First-principles data

| compound | space group | functional | result |
|---|---|---|---|
| B2 NbRu | Pm-3m | MACE-MPA-0 (machine-learned potential) | unit cell volume 32.27 Å³; number of atoms in the cell 2 |
| rhombohedral CsNaSr2Cl6 | R3, #146 | r²SCAN+rVV10 | cell volume (hexagonal axes) 967.5 Å³; number of formula units Z 3; volume per atom 32.25 Å³ |
| orthorhombic TiTa3BeB | Aem2, #39 | r²SCAN | unit cell volume 333.6 Å³; number of atoms in the cell 24; volume per atom 13.90 Å³ |
| monoclinic Tl2BiP2S7 | C2/c, #15 | r²SCAN+rVV10 | volume of the conventional unit cell (96 atoms) 2434 Å³; volume per atom 25.35 Å³ |